wurtzite tin carbide
functional: PBEsol
E − E(R3m): -2.03 meV atom⁻¹